First-principles data

| formula | symmetry | case | theory | remark | result | measured |
|---|---|---|---|---|---|---|
| Zr6NiGa2 | P-62m | - | DFT-r2SCAN | - | min. optical phonon freq. at Γ (imag. as negative) 108.4 1/cm | - |
| Ti3Ir4In | P4/mmm | Ge_In defect, on 1 of 4 sublattice sites | DFT (LDA) | - | electronic density of states near the Fermi level (within about 0.4 eV) 0.646 states/eV per atom | - |
| V6ON5 | P-62m | - | DFT-PBEsol | - | shear modulus 276 GPa; Young's modulus E 657 GPa | - |
| Cu4Fe2O5 | Pc | - | r2SCANh | - | calculated minimum vertical gap between the valence and conduction bands 0.90 eV; theoretical density 4.86 g/cc; energy above the convex hull of competing phases 96 meV per atom | - |
| Ba8Pt8Te8SO47 | P1 | (001) surface plane | DFT-r2SCAN | - | E_surf 0.83 J/m^2 | - |
| Ca2Y2Au3 | R-3m | - | DFT-r2SCAN | - | principal component of the electric field gradient at the calcium site 1.63 ×10²¹ V/m²; η_Q(Ca) 0.00; Ca quadrupolar coupling constant C_Q (absolute value) 1.60 MHz; max. NQR freq. (Ca) 0.344 MHz; principal component of the electric field gradient at the yttrium site -3.85 ×10²¹ V/m²; η_Q(Y) 0.00 | - |
| W2TiMoTe8 | P-6m2 | - | rVV10 | - | electronic density of states near the Fermi level (within about 0.4 eV) 0.313 states/eV per atom | - |
| SnPtSSe3 | Cm | 2D slab, 2 monolayers | r2SCAN+D3(BJ) | - | cleaving energy 0.36 J/m^2 | - |
| CaVSbO6 | P-31c | hole-type charge carriers | HSE06 with spin–orbit coupling | - | Seebeck coefficient (1e+18 cm⁻³ doping, 900 K) 880 uV/K; Seebeck coefficient (1e+19 cm⁻³ doping, 900 K) 681 uV/K; Seebeck coefficient (1e+20 cm⁻³ doping, 900 K) 483 uV/K; Seebeck coefficient (1e+21 cm⁻³ doping, 900 K) 285 uV/K | - |
| Zr2Ga deposited on Si(111) | - | - | r2SCAN with HSE06 band edges | this method failed its lab check | Schottky barrier Φ_n 0.32 eV; Schottky barrier Φ_p 0.80 eV | - |
| tetragonal ZnIn2Se4(001)/tetragonal BaSrTi2O6(110) [perovskite (100)] heterointerface, coincidence cell 2 | - | - | r2SCAN+rVV10 with HSE06 band edges | - | band offset VBM(film) − VBM(substrate) 1.88 eV; band offset CBM(film) − CBM(substrate) 0.394 eV | - |
| Cu2InGaSe4 | I-4 | - | r2SCAN+D3(BJ) | without LO-TO splitting | maximum zone-center phonon frequency (no LO-TO splitting) 313 1/cm | - |
| AuCrSe4 | P2/m | - | DFT-HSE06 | - | electronic contribution to the dielectric constant 12.2; n 3.50; birefringence Δn 0.749; reflectance R (hν < E_g) 0.309; electronic polarisability 25.7 Å³ per formula unit | - |
| GaTeBr | Cmc21 | - | r2SCAN+rVV10 | - | E_above_hull 0.0 meV per atom; cohesive energy per atom 3.01 eV per atom; theoretical density 4.97 g/cc; E_form (SOC) -0.665 eV per atom | GaTeBr (phase not stated): density 4.83 g/cm³ |
| Mg2YCu2Ge2 | R-3m | Sn_Ge defect, on 1 of 8 sublattice sites | DFT-HSE06 | doubtful: it includes the strain energy of another functional's geometry | energy of substitution 0.43 eV | - |
| Cr2F5 | C2/c | absolute temperature 300 K | r2SCAN+U | - | lattice thermal conductivity along the a axis 2.2 W/mK; lattice thermal conductivity along [010] 4.6 W/mK; phonon thermal conductivity parallel to c 4.6 W/mK | - |
| Be8Hf9N18 | Cm | - | DFT-r2SCAN | - | heat of formation -1.34 eV per atom | - |
| monoclinic HfO2 | P21/c | Lu on Hf's site next to Mg on Hf's site | DFT-HSE06 | the host may rearrange around Lu_Hf–Mg_Hf(+1); the host may rearrange around Lu_Hf–Mg_Hf(0) | trap level E_t − E_v (+/0) 0.35 eV; trap depth E_c − E_t (+/0) 5.34 eV | - |
| K3Ag(SCN)4 | P21/c | - | DFT-r2SCAN | - | E_above_hull 108 meV per atom; cohesive energy per atom 4.52 eV per atom; theoretical density 2.17 g/cc | - |
| K2HfH6 | P-62m | Co on Hf's site | r2SCAN with HSE06 band edges | further charges may be stable | trap level E_t − E_v (3+/2+) 0.55 eV; trap depth E_c − E_t (3+/2+) 4.34 eV; trap level E_t − E_v (2+/+) 0.88 eV; trap depth E_c − E_t (2+/+) 4.01 eV; trap level E_t − E_v (+/0) 2.85 eV; trap depth E_c − E_t (+/0) 2.03 eV | - |
| CaZrV2O8 | I-4m2 | Va_V defect, Wyckoff 2b, (x, y, z) = (0, 0, 0.5) | DD-RSH-CAM | - | trap level E_t − E_v (3+/+) 2.09 eV; trap depth E_c − E_t (3+/+) 3.26 eV; trap level E_t − E_v (+/2-) 3.47 eV; trap depth E_c − E_t (+/2-) 1.88 eV | - |
| InAlP (In fraction 0.631) | F-43m | random solid solution | r2SCAN+rVV10 | - | mixing energy 9.9 meV per atom; Ω (regular solution model) 0.085 eV per shared site; theoretical density 4.01 g/cc; (V − V_Vegard)/V_Vegard -0.4 % | - |
| 3R-LaCuO2 | - | - | DFT-r2SCAN | - | electron DOS effective mass 1.9 m0; N_C (300 K) 6.6e+19 per cm³; energy separation to the next conduction band 1.56 eV; hole effective mass 3.5 m0; density-of-states mass m_d* for holes 15 m0; effective valence band density of states (300 K) 1.5e+21 per cm³ | - |
| CsFeBP3O11 | Pnma | (001) surface, ending in 2 O over O, from the bulk band edges | DFT-HSE06 | - | E_vac − E_VBM 9.01 eV | - |